Simulation summary

Ti4Ni15Ga [P4/mmm] was studied in r²SCAN, where its mean net atomic charge of Ti from Bader analysis equals 1.46 e, its mean net atomic charge of Ni from Bader analysis equals -0.42 e and its mean net atomic charge of Ga from Bader analysis equals 0.45 e. Rb2ZnPt2O6 [C2/m] was studied in r²SCAN, where its mean net atomic charge of Rb from Bader analysis equals 0.86 e, its mean net atomic charge of Zn from Bader analysis equals 1.32 e, its mean net atomic charge of Pt from Bader analysis equals 1.53 e and its mean net atomic charge of O from Bader analysis equals -1.02 e. Within r²SCAN, La2TaIr3 [R-3m] is found to have a mean net atomic charge of La from Bader analysis of 1.41 e, a mean net atomic charge of Ta from Bader analysis of 1.07 e and a mean net atomic charge of Ir from Bader analysis of -1.30 e. Ca2PtGe3 [Cm] was studied in r²SCAN, where its mean net atomic charge of Ca from Bader analysis equals 1.37 e, its mean net atomic charge of Pt from Bader analysis equals -1.41 e and its mean net atomic charge of Ge from Bader analysis equals -0.44 e. Co2PtSe4 [Fd-3m] was studied in r²SCAN, where its mean net atomic charge of Co from Bader analysis equals 0.53 e, its mean net atomic charge of Pt from Bader analysis equals -0.06 e and its mean net atomic charge of Se from Bader analysis equals -0.25 e. YbV4O8 [P2_1/c] was studied in r2SCAN+U, where its mean net atomic charge of Yb from Bader analysis equals 2.05 e, its mean net atomic charge of V from Bader analysis equals 2.02 e and its mean net atomic charge of O from Bader analysis equals -1.27 e. Within r2SCAN+rVV10, CdIBr2 [P-1] is found to have a mean net atomic charge of Cd from Bader analysis of 1.08 e, a mean net atomic charge of I from Bader analysis of 0.01 e and a mean net atomic charge of Br from Bader analysis of -0.54 e. Nb2Cr3Al [R-3m] was studied in r²SCAN, where its mean net atomic charge of Nb from Bader analysis equals 0.61 e, its mean net atomic charge of Cr from Bader analysis equals -0.75 e and its mean net atomic charge of Al from Bader analysis equals 1.02 e. Within r2SCAN+rVV10, Cs2RbInBi2 [Ibam] is found to have a mean net atomic charge of Cs from Bader analysis of 0.69 e, a mean net atomic charge of Rb from Bader analysis of 0.68 e, a mean net atomic charge of In from Bader analysis of 0.29 e and a mean net atomic charge of Bi from Bader analysis of -1.17 e. Within r²SCAN, EuCdP2O7 [P-1] is found to have a mean net atomic charge of Eu from Bader analysis of 1.72 e, a mean net atomic charge of Cd from Bader analysis of 1.42 e, a mean net atomic charge of P from Bader analysis of 3.86 e and a mean net atomic charge of O from Bader analysis of -1.55 e. Rh2Pt8Sn [C2/m] was studied in r²SCAN, where its mean net atomic charge of Rh from Bader analysis equals 0.25 e, its mean net atomic charge of Pt from Bader analysis equals -0.22 e and its mean net atomic charge of Sn from Bader analysis equals 1.27 e. Within r2SCAN+rVV10, PtGa2I6Cl2 [C2/m] is found to have a mean net atomic charge of Pt from Bader analysis of -0.02 e, a mean net atomic charge of Ga from Bader analysis of 1.20 e, a mean net atomic charge of I from Bader analysis of -0.20 e and a mean net atomic charge of Cl from Bader analysis of -0.59 e. Within r2SCAN+rVV10, C15H8Cl5NO [P-1] is found to have a mean net atomic charge of C from Bader analysis of 0.18 e, a mean net atomic charge of H from Bader analysis of 0.07 e, a mean net atomic charge of O from Bader analysis of -1.16 e, a mean net atomic charge of N from Bader analysis of -1.29 e and a mean net atomic charge of Cl from Bader analysis of -0.17 e. In3HfI7 [Cm] was studied in r2SCAN+rVV10, where its mean net atomic charge of In from Bader analysis equals 0.66 e, its mean net atomic charge of Hf from Bader analysis equals 2.06 e and its mean net atomic charge of I from Bader analysis equals -0.57 e. MnFeTe4 [C2/m] was studied in r2SCAN+rVV10, where its mean net atomic charge of Mn from Bader analysis equals 0.84 e, its mean net atomic charge of Fe from Bader analysis equals 0.56 e and its mean net atomic charge of Te from Bader analysis equals -0.35 e. Within r2SCAN+rVV10, AuSn3As [C2/m] is found to have a mean net atomic charge of Au from Bader analysis of -1.04 e, a mean net atomic charge of Sn from Bader analysis of 0.56 e and a mean net atomic charge of As from Bader analysis of -0.64 e. SrPdIn3 [Pnma] was studied in r²SCAN, where its mean net atomic charge of Sr from Bader analysis equals 1.33 e, its mean net atomic charge of Pd from Bader analysis equals -0.99 e and its mean net atomic charge of In from Bader analysis equals -0.11 e. C4H10K2O12P4Zn2 [P-1] was studied in r2SCAN+rVV10, where its mean net atomic charge of K from Bader analysis equals 0.89 e, its mean net atomic charge of Zn from Bader analysis equals 1.40 e, its mean net atomic charge of H from Bader analysis equals 0.18 e, its mean net atomic charge of C from Bader analysis equals -0.69 e, its mean net atomic charge of P from Bader analysis equals 3.66 e and its mean net atomic charge of O from Bader analysis equals -1.52 e. Within r²SCAN, Ca2AlGe2 [P4/mbm] is found to have a mean net atomic charge of Ca from Bader analysis of 1.32 e, a mean net atomic charge of Al from Bader analysis of 0.49 e and a mean net atomic charge of Ge from Bader analysis of -1.56 e. Within r2SCAN+rVV10, Cs2CuNbS4 [Fddd] is found to have a mean net atomic charge of Cs from Bader analysis of 0.83 e, a mean net atomic charge of Cu from Bader analysis of 0.48 e, a mean net atomic charge of Nb from Bader analysis of 1.85 e and a mean net atomic charge of S from Bader analysis of -0.99 e. Sc2ZrFe [Cmcm] was studied in r²SCAN, where its mean net atomic charge of Sc from Bader analysis equals 1.22 e, its mean net atomic charge of Zr from Bader analysis equals -0.08 e and its mean net atomic charge of Fe from Bader analysis equals -2.36 e. Within r²SCAN, La6Co3In [P21/m] is found to have a mean net atomic charge of La from Bader analysis of 0.98 e, a mean net atomic charge of Co from Bader analysis of -1.49 e and a mean net atomic charge of In from Bader analysis of -1.39 e. ZrNb2Ga2 [P4/mbm] was studied in r²SCAN, where its mean net atomic charge of Zr from Bader analysis equals 1.16 e, its mean net atomic charge of Nb from Bader analysis equals 0.52 e and its mean net atomic charge of Ga from Bader analysis equals -1.09 e. ZrTi2Nb [Pmma] was studied in r²SCAN, where its mean net atomic charge of Zr from Bader analysis equals 0.38 e, its mean net atomic charge of Ti from Bader analysis equals 0.42 e and its mean net atomic charge of Nb from Bader analysis equals -1.21 e. Ca3Ga4 [Immm] was studied in r²SCAN, where its mean net atomic charge of Ca from Bader analysis equals 1.37 e and its mean net atomic charge of Ga from Bader analysis equals -1.02 e. Within r²SCAN, Mg2(Se2O5)(SeO3) [P-1] is found to have a mean net atomic charge of Mg from Bader analysis of 1.78 e, a mean net atomic charge of Se from Bader analysis of 2.07 e and a mean net atomic charge of O from Bader analysis of -1.22 e. Ti7NiC5 [Cmcm] was studied in r²SCAN, where its mean net atomic charge of Ti from Bader analysis equals 1.62 e, its mean net atomic charge of Ni from Bader analysis equals -1.76 e and its mean net atomic charge of C from Bader analysis equals -1.91 e. KBa3NbO6 [R-3c] was studied in r²SCAN, where its mean net atomic charge of K from Bader analysis equals 0.79 e, its mean net atomic charge of Ba from Bader analysis equals 1.55 e, its mean net atomic charge of Nb from Bader analysis equals 2.77 e and its mean net atomic charge of O from Bader analysis equals -1.37 e. Mg6PdSb2 [P-62m] was studied in r²SCAN, where its mean net atomic charge of Mg from Bader analysis equals 1.50 e, its mean net atomic charge of Pd from Bader analysis equals -4.02 e and its mean net atomic charge of Sb from Bader analysis equals -2.50 e. Within r²SCAN, Sc2InSe [R3m] is found to have a mean net atomic charge of Sc from Bader analysis of 1.44 e, a mean net atomic charge of In from Bader analysis of -1.28 e and a mean net atomic charge of Se from Bader analysis of -1.60 e. AsAtO5 [Cc] was studied in r²SCAN, where its mean net atomic charge of As from Bader analysis equals 2.87 e, its mean net atomic charge of At from Bader analysis equals 2.93 e and its mean net atomic charge of O from Bader analysis equals -1.16 e. Within r2SCAN+rVV10, C5H4CuN3O [Pnma] is found to have a mean net atomic charge of Cu from Bader analysis of 0.83 e, a mean net atomic charge of C from Bader analysis of 0.81 e, a mean net atomic charge of O from Bader analysis of -1.26 e, a mean net atomic charge of N from Bader analysis of -1.36 e and a mean net atomic charge of H from Bader analysis of 0.11 e.